Simulation summary

Calculations on Tl₃NpF₈ [Pm3̄m] with HSE06 yield a computed min. direct gap of 2.20 eV.

With HSE06, we obtain for MgCoSnF₆ [P312] a computed min. direct gap of 4.80 eV and a computed SOC-corrected band gap of 4.77 eV.

With GW (G₀W₀@r2SCAN), we obtain for Ba2Zr3S8 [C2/m] a computed min. direct gap of 2.92 eV, a quasiparticle renormalization factor Z at the VBM of 0.75, a Z_CBM of 0.77, a computed SOC-corrected band gap of 2.73 eV and a computed spin-orbit-corrected direct band-gap energy of 2.91 eV.

Calculations on CsYSiS4 [P21] with HSE06 yield a computed min. direct gap of 3.94 eV and a computed SOC-corrected band gap of 3.90 eV. In the lab, CsYSiS4 (orthorhombic) shows a band gap of 3.8 eV.

With HSE06, we obtain for CaZrCl₆ [C2/m] a computed min. direct gap of 4.68 eV and a computed SOC-corrected band gap of 4.58 eV.

Calculations on NaLi₄CuAs₂ [R3m] with HSE06 yield a computed min. direct gap of 1.49 eV and a computed SOC-corrected band gap of 1.42 eV.

With HSE06, we obtain for KMn₂AsTe [I4mm] a computed min. direct gap of 1.87 eV and a computed SOC-corrected band gap of 1.69 eV.

With PBE, we obtain for orthorhombic CaSnO₃ a computed min. direct gap of 2.47 eV.

Calculations on Mn₂Al₂HfON₄ [R3m] with r²SCAN yield a computed min. direct gap of 1.69 eV.

With HSE06, we obtain for NaScTi2O6 [C2/c] a computed min. direct gap of 5.74 eV.

Calculations on IrF6 [Pnma] with HSE06 yield a computed min. direct gap of 2.98 eV.

With HSE06, we obtain for zinc-blende Ge₀.₅Si₀.₅ [F4̄3m] a computed min. direct gap of 2.55 eV and a computed SOC-corrected band gap of 1.03 eV. When Ge0.5Si0.5 (alloy, amorphous) is measured, the optical gap is 1.45 eV (film, hydrogenated a-Si,Ge:H, about 50 at.% Ge, glow discharge, Tauc plot).